{"formula": "GaIn5Y6", "sg": "Cmmm", "xc": "r²SCAN", "elastic stiffness C44 [GPa]": 48.4, "elastic stiffness C55 [GPa]": 48.1, "elastic stiffness C66 [GPa]": 7.6}
{"formula": "CeLi2NaSb2", "sg": "P-3m1", "xc": "r²SCAN", "magnitude of the Li quadrupole coupling constant [MHz]": 0.040, "highest zero-field quadrupole resonance frequency of the Li nuclei [MHz]": 0.020, "EFG tensor eigenvalue Vzz for Sb [×10²¹ V/m²]": 2.10, "EFG asymmetry parameter η at the Sb site": 0.01, "magnitude of the Sb quadrupole coupling constant [MHz]": 27.6, "highest zero-field quadrupole resonance frequency of the Sb nuclei [MHz]": 8.28}
{"formula": "Fm-3m KI(110) on P-4m2 AlInAs2(100) [zincblende (110)]", "xc": "r2SCAN+rVV10 with HSE06 band edges", "VBM of KI relative to AlInAs2 [eV]": -2.58, "CBM of KI relative to AlInAs2 [eV]": 0.73}
{"formula": "Ir6RuV", "sg": "Pm-3m", "case": "wavelength: 633, thickness: 10", "xc": "r²SCAN", "lowest plasma energy ħω_p over all polarisations [eV]": 5.25, "plasma frequency anisotropy ωp,mid/ωp,max along the principal axes": 1, "reflectivity at 633 nm [%]": 69, "plasmonic quality factor −ε1/ε2 at 633 nm": 0.19, "lightness in CIE L*a*b* colour space": 87, "a*": -1}
{"formula": "Cd2Hg2MgSe5", "sg": "I-4m2", "case": "Cd vacancy defect, in the growth that favours it most", "xc": "r2SCAN+rVV10 with HSE06 band edges", "defect formation energy E^f for a mid-gap Fermi level [eV]": 1.79}
{"formula": "AuMgGd", "sg": "P-62m", "xc": "r²SCAN", "bulk modulus B [GPa]": 73}
{"formula": "Au5La3", "sg": "Fdd2", "xc": "r²SCAN", "worst-axis ρ0λ [×10⁻¹⁶ Ω m²]": 36.5}
{"formula": "Hf4Zn4Hg2Ba7O21", "sg": "I-4m2", "xc": "r²SCAN", "atomic volume [A^3/atom]": 16}
{"formula": "HgCu4Sc", "sg": "F-43m", "xc": "GGA-PBEsol", "bulk modulus B [GPa]": 136}
{"formula": "TiCrP", "sg": "P-62m", "xc": "r²SCAN", "reflectance at a wavelength of 450 nm [%]": 60, "reflectance at a wavelength of 550 nm [%]": 56, "reflectance at a wavelength of 633 nm [%]": 59, "reflectance at a wavelength of 650 nm [%]": 59}
{"formula": "MgRhCuIn", "sg": "F-43m", "xc": "r²SCAN", "ε2^inter(3 eV)": 11, "ε2^inter(5 eV)": 6.6}
{"formula": "BaZnTe2O7", "sg": "Ama2", "case": "electrons", "xc": "HSE06 + SOC", "thermoelectric power (TEP) at 300 K with doping of 1e+18 per cubic centimetre [μV K⁻¹]": -599, "thermoelectric power (TEP) at 300 K with doping of 1e+19 per cubic centimetre [μV K⁻¹]": -400, "thermoelectric power (TEP) at 300 K with doping of 1e+20 per cubic centimetre [μV K⁻¹]": -204, "thermoelectric power (TEP) at 300 K with doping of 1e+21 per cubic centimetre [μV K⁻¹]": -34}
{"formula": "SnGe7", "sg": "P-43m", "case": "at 600 K", "xc": "r²SCAN", "third-order force as a percentage of the second-order force for classical thermal displacements": 22, "percentage share of four-phonon interactions in the scattering of heat-conducting phonons": 16, "percent of lattice heat conduction due to interband phonon tunneling": 1}
{"formula": "VBa2N3", "sg": "Cmce", "case": "C substitutional on N, site 8e at 0.25 0.28 0.25", "xc": "r2SCAN with HSE06 band edges", "remark": "further charges may be stable", "zero-phonon line energy E_ZPL for capture of an electron by the defect with charge 0 [eV]": 1.49, "lattice reorganization energy λ (e⁻ capture, initial q = 0) [eV]": 0.43, "mean phonon energy ħω for electron capture at q = 0 [meV]": 58, "emission peak energy for radiative electron capture in charge state 0 [eV]": 1.06}
{"formula": "CdMgSSe", "sg": "P4/mmm", "xc": "GGA-PBEsol", "formation energy per atom [eV per atom]": -0.9}
{"formula": "Mg2BaF8", "sg": "C2/m", "xc": "r²SCAN", "mean net atomic charge of Ba from Bader analysis [e]": 1.75, "mean net atomic charge of Mg from Bader analysis [e]": 1.80, "mean net atomic charge of F from Bader analysis [e]": -0.67}